{"compound": "Cs2Ag2SeS", "space_group": "P21/m", "method": "r2SCAN+rVV10", "nearest-neighbour bond length d(Ag–S) [Å]": 2.36, "nearest-neighbour bond length d(Ag–Se) [Å]": 2.47, "nearest-neighbour bond length d(Cs–S) [Å]": 3.46}
{"compound": "CsLiPu2F8", "space_group": "P2/m", "method": "r²SCAN", "nearest-neighbour bond length d(Li–F) [Å]": 1.80, "nearest-neighbour bond length d(Pu–F) [Å]": 2.30, "nearest-neighbour bond length d(Cs–F) [Å]": 2.88}
{"compound": "CdNpTiO6", "space_group": "#163", "method": "r²SCAN", "nearest-neighbour bond length d(Ti–O) [Å]": 1.97, "nearest-neighbour bond length d(Np–O) [Å]": 2.06, "nearest-neighbour bond length d(Cd–O) [Å]": 2.34}
{"compound": "Tl2HfO3", "space_group": "#11", "method": "r2SCAN+rVV10", "nearest-neighbour bond length d(Hf–O) [Å]": 2.04, "nearest-neighbour bond length d(Tl–O) [Å]": 2.49}
{"compound": "cadmium telluride (CdTe)", "space_group": "#181", "method": "r2SCAN+rVV10", "nearest-neighbour bond length d(Cd–Te) [Å]": 2.85}
{"compound": "BaZn11", "space_group": "#141", "method": "r²SCAN", "nearest-neighbour Zn–Zn distance [Å]": 2.59, "nearest-neighbour bond length d(Ba–Zn) [Å]": 3.36}
{"compound": "Ca2Eu2BiAsO", "space_group": "I4mm", "method": "r2SCAN+rVV10", "nearest-neighbour bond length d(Ca–O) [Å]": 2.33, "nearest-neighbour bond length d(Eu–O) [Å]": 2.47, "nearest-neighbour bond length d(Eu–As) [Å]": 3.09, "nearest-neighbour bond length d(Ca–Bi) [Å]": 3.31}
{"compound": "Li2MnAlS4", "space_group": "P2/m", "method": "r²SCAN", "nearest-neighbour bond length d(Mn–S) [Å]": 2.39, "nearest-neighbour bond length d(Al–S) [Å]": 2.40, "nearest-neighbour bond length d(Li–S) [Å]": 2.55}
{"compound": "La2PdSb2", "space_group": "#186", "method": "r2SCAN+rVV10", "nearest-neighbour bond length d(Pd–Sb) [Å]": 2.67, "nearest-neighbour bond length d(La–Sb) [Å]": 3.26}
{"compound": "ZnMnGeO4", "space_group": "#62", "method": "r2SCAN+U", "nearest-neighbour bond length d(Ge–O) [Å]": 1.74, "nearest-neighbour bond length d(Zn–O) [Å]": 2.12, "nearest-neighbour bond length d(Mn–O) [Å]": 2.14}
{"compound": "Sc3Cu2Au", "space_group": "#164", "method": "r²SCAN", "nearest-neighbour bond length d(Sc–Cu) [Å]": 2.75, "nearest-neighbour bond length d(Sc–Au) [Å]": 2.85}
{"compound": "Fe3Ir", "space_group": "#10", "method": "r²SCAN", "nearest-neighbour Fe–Fe distance [Å]": 2.48, "nearest-neighbour bond length d(Fe–Ir) [Å]": 2.53}
{"compound": "C12H12Br2CuN2", "space_group": "#15", "method": "r2SCAN+rVV10", "nearest-neighbour bond length d(H–C) [Å]": 1.08, "nearest-neighbour bond length d(N–C) [Å]": 1.33, "nearest-neighbour C–C distance [Å]": 1.38, "nearest-neighbour bond length d(N–Cu) [Å]": 2.02, "nearest-neighbour bond length d(Cu–Br) [Å]": 2.43}
{"compound": "Pt8Ga2Sb", "space_group": "#12", "method": "r²SCAN", "nearest-neighbour bond length d(Pt–Ga) [Å]": 2.55, "nearest-neighbour bond length d(Pt–Sb) [Å]": 2.58}
{"compound": "K2Co3O6", "space_group": "#5", "method": "r2SCAN+U", "nearest-neighbour bond length d(Co–O) [Å]": 1.89, "nearest-neighbour bond length d(K–O) [Å]": 2.63}
{"compound": "YRhAl", "space_group": "#189", "method": "r²SCAN", "nearest-neighbour bond length d(Rh–Al) [Å]": 2.60, "nearest-neighbour bond length d(Y–Rh) [Å]": 2.91}
{"compound": "AgZnIn", "space_group": "P4/nmm", "method": "r²SCAN", "nearest-neighbour Zn–Zn distance [Å]": 2.66, "nearest-neighbour bond length d(Ag–Zn) [Å]": 2.71, "nearest-neighbour bond length d(Ag–In) [Å]": 2.89}
{"compound": "Bi3VO7", "space_group": "P-1", "method": "r²SCAN", "nearest-neighbour bond length d(V–O) [Å]": 1.64, "nearest-neighbour bond length d(Bi–O) [Å]": 2.10}
{"compound": "C13H15NO6", "space_group": "P21", "method": "r2SCAN+rVV10", "nearest-neighbour bond length d(H–O) [Å]": 0.97, "nearest-neighbour bond length d(C–H) [Å]": 1.08, "nearest-neighbour bond length d(C–O) [Å]": 1.21, "nearest-neighbour bond length d(O–N) [Å]": 1.22, "nearest-neighbour C–C distance [Å]": 1.39}
{"compound": "Pt5AlP", "space_group": "P4/mmm", "method": "r²SCAN", "nearest-neighbour bond length d(Pt–P) [Å]": 2.44, "nearest-neighbour bond length d(Pt–Al) [Å]": 2.77}
{"compound": "ordered MnHf0.5Ti0.5O3", "space_group": "#146", "method": "r2SCAN+U", "nearest-neighbour bond length d(Ti–O) [Å]": 1.90, "nearest-neighbour bond length d(Hf–O) [Å]": 2.01, "nearest-neighbour bond length d(Mn–O) [Å]": 2.10}
{"compound": "RbZn2AsH2", "space_group": "#63", "method": "r²SCAN", "nearest-neighbour bond length d(Zn–H) [Å]": 1.75, "nearest-neighbour bond length d(Zn–As) [Å]": 2.53, "nearest-neighbour bond length d(Rb–H) [Å]": 3.35}
{"compound": "MnAl2I6Br2", "space_group": "#12", "method": "r2SCAN+U+rVV10", "nearest-neighbour bond length d(Al–Br) [Å]": 2.34, "nearest-neighbour bond length d(Al–I) [Å]": 2.49, "nearest-neighbour bond length d(Mn–Br) [Å]": 2.79}
{"compound": "MgZr4N5", "space_group": "#87", "method": "r²SCAN", "nearest-neighbour bond length d(Mg–N) [Å]": 2.25, "nearest-neighbour bond length d(Zr–N) [Å]": 2.26}
{"compound": "HfNb3Mn4", "space_group": "P4/mmm", "method": "r²SCAN", "nearest-neighbour bond length d(Nb–Mn) [Å]": 2.64, "nearest-neighbour bond length d(Hf–Mn) [Å]": 2.68}
{"compound": "Cu2CoCl4", "space_group": "I-42m", "method": "r2SCAN+U", "nearest-neighbour bond length d(Co–Cl) [Å]": 2.29, "nearest-neighbour bond length d(Cu–Cl) [Å]": 2.31}
{"compound": "SrNb(BO3)2", "space_group": "#2", "method": "r²SCAN", "nearest-neighbour bond length d(B–O) [Å]": 1.36, "nearest-neighbour bond length d(Nb–O) [Å]": 2.00, "nearest-neighbour bond length d(Sr–O) [Å]": 2.54}
{"compound": "Ca3Pd2Ga7", "space_group": "#166", "method": "r²SCAN", "nearest-neighbour bond length d(Pd–Ga) [Å]": 2.56, "nearest-neighbour Ga–Ga distance [Å]": 2.67, "nearest-neighbour bond length d(Ca–Pd) [Å]": 3.19, "nearest-neighbour bond length d(Ca–Ga) [Å]": 3.22}
{"compound": "YFe4Al", "space_group": "#216", "method": "r²SCAN", "nearest-neighbour Fe–Fe distance [Å]": 2.51, "nearest-neighbour bond length d(Fe–Al) [Å]": 2.95, "nearest-neighbour bond length d(Y–Fe) [Å]": 2.95}
{"compound": "LiNd6O4(BO3)3F2", "space_group": "#15", "method": "r²SCAN", "nearest-neighbour bond length d(B–O) [Å]": 1.35, "nearest-neighbour bond length d(Li–O) [Å]": 2.01, "nearest-neighbour bond length d(Nd–O) [Å]": 2.36, "nearest-neighbour bond length d(Nd–F) [Å]": 2.44}
{"compound": "AgCu3In4Te8", "space_group": "#1", "method": "r2SCAN+rVV10", "nearest-neighbour bond length d(Cu–Te) [Å]": 2.56, "nearest-neighbour bond length d(Ag–Te) [Å]": 2.75, "nearest-neighbour bond length d(In–Te) [Å]": 2.80}
{"compound": "Y6Cu5Zn", "space_group": "Cmmm", "method": "r²SCAN", "nearest-neighbour bond length d(Y–Cu) [Å]": 2.98, "nearest-neighbour bond length d(Y–Zn) [Å]": 3.03}